At the SCAN level, NbCo2Ga [Fm-3m] shows a total magnetic moment of 2.0 μB per formula unit. According to PBE, Sn₄SrK₂ [R3m, No. 160] has a total magnetic moment per formula unit of 0.00 μB. According to HSE06, Zn₂BaO₃ [Cmc2₁, No. 36] has a net magnetic moment of 0.00 μB/formula unit. At the r2SCAN level, TlPd₃Na₂ [P6/mmm, No. 191] shows a magnetic moment per formula unit of 0.00 μB. At the r2SCAN level, ZrAu₂PtO₅ [Pm, No. 6] shows a total magnetization of 0.00 μB per formula unit. According to r2SCAN+rVV10, PaAg₂Rb₂Se₄ [C2/m, No. 12] has a total spin moment of 0.00 μB/formula unit. According to LDA, TaTi2CN2 [Cm] has a total spin moment of 0.00 μB per formula unit. At the PBE level, AlYGe [Cmcm, No. 63] shows a total magnetization of 0.00 μB per formula unit.